Calculated properties

crystal  symmetry  functional  result
Ba₂FeUO₆  Fm3̄m, #225  Boltzmann equation in r2SCAN+U  κC/(κP + κC) at T = 300 K (r2SCAN+U phonon BTE) 8.23 %; mean relative phonon linewidth at 300 K (r2SCAN+U) 2.5 %
Sr₂FePdO₆  R3̄, #148  Boltzmann equation in r2SCAN+U  κC/(κP + κC) at T = 300 K (r2SCAN+U phonon BTE) 34.17 %; average phonon linewidth-to-frequency ratio at 300 K from the Boltzmann transport equation with r2SCAN+U 6.24 %